{"compound": "HfSnO₄ (hafnium tin oxide)", "space_group": "P2₁/m", "method": "r2SCAN", "lowest optical phonon at the zone centre (negative if imaginary) [cm⁻¹]": 75.96, "mean linear thermal expansion coefficient at 300 K [10⁻⁶/K]": 8.549, "mean Grüneisen parameter at 300 K": 1.540, "heat capacity at constant pressure at 300 K [J/(mol K)]": 113.34, "entropy at 298.15 K [J/(mol K)]": 114.24}
{"compound": "NbW3", "space_group": "P4/mmm", "method": "PET-OMAD-S (machine-learned potential)", "lowest optical phonon at the zone centre (negative if imaginary) [cm⁻¹]": 144.2, "mean linear thermal expansion coefficient at 300 K [10⁻⁶/K]": 5.103, "mean Grüneisen parameter at 300 K": 1.619, "heat capacity at constant pressure at 300 K [J/(mol K)]": 95.20, "entropy at 298.15 K [J/(mol K)]": 130.92}